## CrB-type ScSi, under biaxial strain of +3% in the (100) plane, other dimensions fixed
LDA results
density of states within about 0.2 eV of the Fermi level: 0.606 states/eV per atom
mean Fermi velocity: 3.826 10⁵ m/s

## C4H10ClNO (P-1)
r2SCAN+rVV10 results
electron density of states mass: 2.8 m_e
effective density of conduction states at 300 K: 1.2e+20 per cm³
distance to the next conduction band: 0.22 eV
hole mass: 5.3 m_e
hole density of states mass: 6.7 m_e
effective density of valence states at 300 K: 4.4e+20 per cm³

## UMoO5 (C2/c)
HSE06 results
calculated least direct gap: 0.75 eV

## La2Ni6AlSi (C2/m)
r2SCAN results
states at the Fermi level: 0.65 per eV per atom

## Si3Ge2C3 (C2)
GFN1-xTB (tight binding) results
elastic Debye temperature: 629.6 K

## CrSnGeO6 (P42nm)
r2SCAN+U and HSE06 results
largest longitudinal e: 1.04 C/m²
largest longitudinal d: 14.7 pC/N
largest shear d: 38.3 pC/N
size of hydrostatic d: 0.2 pC/N
largest longitudinal g: 61.0 mV m/N
largest thickness coupling k2: 1.7 %

## KSbP2S6 (P21)
r2SCAN results
elastic constant (C46): 2.7 GPa

## In2TiO3 (Pnma)
r2SCAN+U results
distance to the next valence band: 0.00 eV